FePt$_{2}$Cu (No. 47) by DFT (r2SCAN) => abs(m$_{spin}$) on Fe (SOC) 3.42 Bohr magnetons, abs(m$_{spin}$) on Pt (SOC) 0.33 Bohr magnetons, total spin magnetic moment with spin-orbit coupling 4.02 μB per formula unit